Simulation summary

With PBEsol+DMFT, we obtain for Mn3Fe3PtCo (space group P4mm) ((001)-plane biaxial strain: -0.75%) a Sommerfeld parameter γ of 80.88 mJ/(mol K²).

Calculations on Cr3PtN (space group Pm-3m) with PBEsol+DMFT (remark: not the ground state) yield a Sommerfeld parameter γ of 35.975 mJ/(mol K²).

Calculations on Sr2IrCoSi2 (space group P-4m2) with PBEsol+DMFT yield a Sommerfeld parameter γ of 7.116 mJ/(mol K²).

Calculations on WCrN (space group P4/nmm) with PBEsol+DMFT yield a Sommerfeld parameter γ of 4.407 mJ/(mol K²).

Calculations on Co3Cu2 (space group R-3m) with PBEsol+DMFT yield a Sommerfeld parameter γ of 47.640 mJ/(mol K²).

With PBEsol+DMFT, we obtain for Ni2AuSn2 (space group P3m1) a Sommerfeld parameter γ of 5.815 mJ/(mol K²).

Calculations on NbWGeC3 (space group P3m1) with PBEsol+DMFT yield a Sommerfeld parameter γ of 5.982 mJ/(mol K²).

Calculations on B2 TiCo with PBEsol+DMFT yield a Sommerfeld parameter γ of 10.818 mJ/(mol K²).

Calculations on TiAlSi (space group P3212) with PBEsol+DMFT yield a Sommerfeld parameter γ of 5.313 mJ/(mol K²).

With PBEsol+DMFT, we obtain for V3Mo3Sb2 (space group R32) a Sommerfeld parameter γ of 15.856 mJ/(mol K²).

With PBEsol+DMFT, we obtain for a (101)-oriented surface of Ti5MnRh4 (space group P4/mmm) (slab thickness = 5.8 Å) a Sommerfeld parameter γ of 28.83 mJ/(mol K²).

Calculations on Mn4Ni5 (space group I4/m) with PBEsol+DMFT yield a Sommerfeld parameter γ of 91.44 mJ/(mol K²).